Computed values

DFT (PBE) predicts that orthorhombic SrCo₆Si₆ (strontium cobalt silicide) (Ibam) has a net magnetic moment of 0.00 μB/formula unit.
BLYP predicts that L12 Pd₃Fe (Pm3̄m) has a magnetic moment of 4.26 μB/formula unit.
DFT (r2SCAN) gives rhombohedral HfZr₂N₃ (hafnium zirconium nitride) (R3̄m) a total magnetic moment of 0.00 μB per formula unit.
DFT (r2SCAN) gives orthorhombic LaNb₃O₈ (lanthanum niobium oxide) (Amm2) a total magnetic moment of 0.00 μB per formula unit.
DFT (r2SCAN) gives B2 InLa a magnetic moment per formula unit of 0.00 μB.
r²SCAN+D4 predicts that orthorhombic GeSiTe (Cmcm) has a magnetic moment of 0.00 μB/formula unit.
DFT (r2SCAN) predicts that hexagonal CaScCH (P6₃mc) has a net magnetic moment per formula unit of 0.00 μB.
DFT (r2SCAN) predicts that Cs2SnP2 (Ibam) has a net magnetic moment of 0.00 μB per formula unit.
DFT (r2SCAN) predicts that hexagonal Y-Rh-In compound YRhIn (P6̄2m) has a net magnetic moment of 0.00 μB per formula unit.
BEEF-vdW predicts that monoclinic V₄I₅Br₃ (Cm) (remark: not the ground state) has a total spin moment of 12.0 μB/formula unit.
DFT (r2SCAN) predicts that LiHS (I222) has a total magnetic moment of 0.00 μB per formula unit.
DFT (r2SCAN) gives CdZn2O3 (Imm2) a total spin moment of 0.00 μB per formula unit.
DFT (r2SCAN) predicts that orthorhombic Cr₂AgTe₃I (Ima2) has a net magnetic moment of 6.00 μB/formula unit.
r²SCAN+U gives rhombohedral AlCrO₃ (aluminum chromium oxide) (R3̄) a net magnetic moment per formula unit of 0.00 μB.
DFT (r2SCAN) gives orthorhombic Hg₂CuS₂I (Cmc2₁) a net magnetic moment per formula unit of 0.00 μB.
r²SCAN+rVV10 gives tetragonal FeTaO₄ (iron tantalum oxide) (P4̄2₁m) a total spin moment of 0.00 μB per formula unit.